First-principles data

| compound | symmetry | method | result |
|---|---|---|---|
| Li3Ta3OS2F12 | Cc | r²SCANh | clamped-ion dielectric permittivity ε(∞) 2.51; frequency of the softest optical mode at the Brillouin-zone center 24 cm⁻¹; highest phonon frequency at Γ with the non-analytical term correction 957 cm⁻¹ |
| orthorhombic perovskite CaVO<sub>3</sub> | - | DFT-HSE06 | clamped-ion dielectric permittivity ε(∞) 5.76; refractive index n 2.40; optical birefringence 0.112; normal-incidence reflectivity from ε<sub>∞</sub> 0.170; α<sub>e</sub> 7.89 Å³ per formula unit |
| RuTa<sub>2</sub>O<sub>7</sub>F | Cmmm, #65 | r²SCAN and HSE06 | clamped-ion dielectric permittivity ε(∞) 8.76; vibrational part of the static dielectric constant 104; refractive index n 2.96; optical birefringence 1.787; normal-incidence reflectivity from ε<sub>∞</sub> 0.245; α<sub>e</sub> 22.2 Å³ per formula unit |
| Cs2TiF6 | P-3m1 | DFT-HSE06 | clamped-ion dielectric permittivity ε(∞) 2.29; refractive index n 1.51; optical birefringence 0.027; normal-incidence reflectivity from ε<sub>∞</sub> 0.042; α<sub>e</sub> 11.9 Å³ per formula unit |